Calculated properties

Formula	Space group	Theory	Relative contribution of polar optical phonons to hole scattering in the pure crystal at 600 K [%]	Best-to-worst-axis S²σ ratio at 600 K from AMSET, at the hole concentration that maximises the best-axis S²σ	(S²σ)_max for hole doping along the highest-PF axis (AMSET, T = 600 K) [μW/(cm K²)]	Hole conductivity σp from AMSET (10¹⁹ holes/cm³, 600 K) [S/cm]	Hole mobility at p = 10¹⁹ cm⁻³ and 600 K (AMSET) [cm² V⁻¹ s⁻¹]
Sr5Cu2O8	I4/mmm	AMSET without the carriers' screening of phonons (r2SCAN's bands fitted to HSE06's, with spin-orbit coupling)	98	5.1	3.6	3	2